First-principles data

We ran HSE06 on MgZnSe2 (Pmc21) and found that its unit cell volume is 197.8 Å³ and its number of atoms in the cell is 8.
When monoclinic GaAgY₂ (P2₁/m) is calculated with r2SCAN, the unit cell volume is 195.1 Å³, the number of atoms in the cell is 8 and the volume per atom is 24.39 Å³.
When L12 InLa₃ (Pm3̄m) is calculated with r2SCAN, the unit cell volume (Z = 1) is 130.8 Å³.
We ran MACE-MPA-0 (machine-learned potential) on monoclinic Ag₂CoY₈ (C2/m) and found that its unit cell volume is 587.1 Å³, its number of formula units Z is 2 and its volume per atom is 26.69 Å³.
We ran optB88-vdW on cubic AlRh₇ (Fm3̄m) and found that its unit cell volume is 447.0 Å³, its number of formula units Z is 4 and its volume per atom is 13.97 Å³.
When tetragonal TlPt₂Np₂ (P4/mbm) is calculated with LDA (remark: not the ground state), the unit cell volume (10 atoms) is 209.7 Å³.
When rhombohedral Mn₃SO₆ (R3̄) is calculated with CHGNet 0.3.0 (machine-learned potential) (remark: not the ground state), the unit cell volume (hexagonal axes, Z = 6) is 662.9 Å³ and the volume per atom is 11.05 Å³.
We ran PBEsol on orthorhombic Sn₃Ti₂ (Fdd2) and found that its unit cell volume is 828.1 Å³ and its number of formula units Z is 8.
We ran r2SCAN on rhombohedral Ga₂Al₂PBi₃ (R3m) and found that its unit cell volume (hexagonal axes) is 698.3 Å³, its number of formula units Z is 3 and its volume per atom is 29.09 Å³.
When cubic RhFeNb₆ (Pm3̄) is calculated with r2SCAN+rVV10, the unit cell volume (8 atoms) is 133.8 Å³ and the volume per atom is 16.72 Å³.
We ran r2SCAN on monoclinic MnAgSeI (Cc) and found that its unit cell volume (Z = 4) is 482.4 Å³.
We ran PBEsol on monoclinic BiScNa₂S₄ (P2/m) and found that its unit cell volume (8 atoms) is 173.1 Å³ and its volume per atom is 21.64 Å³.
We ran PET-OMAD-S+D3(BJ) (machine-learned potential) on hexagonal Mo₃WSe₈ (P6̄m2) and found that its unit cell volume is 224.7 Å³ and its number of formula units Z is 1.
We ran r2SCAN on ThNi2Si2 (I4/mmm) and found that its unit cell volume is 157.7 Å³ and its number of atoms in the cell is 10.
We ran PBEsol on cubic Nb₃₁C₃₂ (Pm3̄m) and found that its unit cell volume (63 atoms) is 701.2 Å³ and its volume per atom is 11.13 Å³.
We ran HSE06 on orthorhombic MoO₃ (Pbcn) and found that its unit cell volume (Z = 8) is 450.9 Å³.
We ran r2SCAN+rVV10 on orthorhombic TiZrHfGeO₈ (P222) and found that its unit cell volume is 123.1 Å³ and its number of formula units Z is 1.
When tetragonal Ag₈Pt (I4/mmm) is calculated with EAM (force field), the unit cell volume (Z = 2) is 297.9 Å³ and the volume per atom is 16.55 Å³.
We ran MACE-MPA-0 (machine-learned potential) on cubic Cr₄InAuSe₈ (F4̄3m) and found that its unit cell volume (Z = 4) is 1266 Å³ and its volume per atom is 22.61 Å³.
When orthorhombic W₃V (Immm) is calculated with r2SCAN+SOC, the unit cell volume is 121.8 Å³ and the number of atoms in the cell is 8.
When rhombohedral Sn₂Pd₂AuSb (R3̄m) is calculated with r2SCAN, the unit cell volume (hexagonal axes, 18 atoms) is 392.7 Å³.
When YZr2Fe (Immm) is calculated with r2SCAN, the unit cell volume is 174.5 Å³ and the number of formula units Z is 2.
We ran r2SCAN on Cr5Rh (P4/mmm) and found that its unit cell volume (Z = 1) is 79.38 Å³.
When triclinic VTi₁₅O₂₄ (P1) is calculated with r2SCAN+U, the unit cell volume is 430.8 Å³ and the number of formula units Z is 1.
When FeNi2W (P4/mmm) is calculated with GAM, the unit cell volume (Z = 1) is 46.86 Å³.
When rhombohedral NiB₄ (R3̄m) is calculated with PBEsol, the unit cell volume (hexagonal axes, Z = 3) is 108.0 Å³.
We ran r2SCAN+rVV10 on Sb4Te3Se3 (P21/m) and found that its unit cell volume is 614.8 Å³ and its number of formula units Z is 2.
We ran r2SCAN+rVV10 on cubic ordered CdTe₀.₂₅Se₀.₇₅ (P4̄3m) and found that its unit cell volume (8 atoms) is 239.0 Å³.
We ran optB88-vdW on hexagonal TiSe₂ (P6₃mc) and found that its unit cell volume is 135.2 Å³ and its number of formula units Z is 2.
We ran r2SCAN on monoclinic GaAlHgSe₂ (C2/m) and found that its unit cell volume is 557.9 Å³ and its number of atoms in the cell is 20.
When tetragonal Y₂SeO₆ (I4̄2m) is calculated with MACE-MPA-0 (machine-learned potential), the unit cell volume is 253.3 Å³ and the number of formula units Z is 2.
We ran r2SCAN on monoclinic AuLiGeO₄ (C2/c) and found that its unit cell volume (28 atoms) is 342.7 Å³ and its volume per atom is 12.24 Å³.